* Ni3MnO4 (Cmmm, #65): r2SCAN+U mean linear thermal expansion at 300 K in the full quasi-harmonic approximation by r2SCAN+U 10.4 10⁻⁶/K, share of the positive part of the expansion at 300 K that modes with a negative Grüneisen parameter cancel, by r2SCAN+U 0.0 %
* Mn7O8 (Fm-3m): r2SCAN+U mean linear thermal expansion at 300 K in the full quasi-harmonic approximation by r2SCAN+U 11.1 10⁻⁶/K, share of the other modes' expansion at 300 K that stiffening modes cancel, by r2SCAN+U 0.0 %